## beta-stannous sulfide, hole carriers
HSE06 with spin–orbit coupling results
max. power factor/τ (Seebeck magnitude ≥ 100 μV/K, T = 300 K): 5.3 ×10¹⁰ W/(m K² s)

## fergusonite praseodymium orthoniobate, free carriers (electrons)
HSE06 results
max. power factor/τ (Seebeck magnitude ≥ 100 μV/K, T = 300 K): 15 ×10¹⁰ W/(m K² s)

## C₆H₁₀CdCl₄N₂ (P2₁/c, #14), hole carriers
HSE06 with spin–orbit coupling results
maximum power factor per unit relaxation time (PF/τ) at 300 K: 6.6 ×10¹⁰ W/(m K² s)
maximum power factor per unit relaxation time (PF/τ) at 600 K: 14 ×10¹⁰ W/(m K² s)
maximum power factor per unit relaxation time (PF/τ) at 900 K: 18 ×10¹⁰ W/(m K² s)

## sulfur(VI) oxide (SO₃) (P2₁/c, #14), free carriers (electrons)
HSE06 with spin–orbit coupling results
maximum power factor per unit relaxation time (PF/τ) at 300 K: 3.5 ×10¹⁰ W/(m K² s)
maximum power factor per unit relaxation time (PF/τ) at 600 K: 9.6 ×10¹⁰ W/(m K² s)
maximum power factor per unit relaxation time (PF/τ) at 900 K: 16 ×10¹⁰ W/(m K² s)